| Crystal | Space group | Functional | HSE06 spin-splitting energy ΔE at the CBM [meV] | Linear spin-splitting coefficient at the conduction band minimum (HSE06) [eV Å] | Rashba character of the spin texture around the conduction band minimum in HSE06 [%] | Fraction of the CBM spin texture along a single axis (HSE06) [%] | Overall weight of one spin axis in the CB-edge spin texture with the HSE06 hybrid functional [%] | Offset of the smallest direct gap above the band gap from the HSE06 hybrid functional with spin-orbit interaction [eV] |
|---|---|---|---|---|---|---|---|---|
| Rb$_4$Sr$_3$Bi(CO$_3$)$_4$SF$_3$ | Pmm2 | HSE06 with spin-orbit coupling | 648 | 7.15 | 50 | 100 | 100 | 0.04 |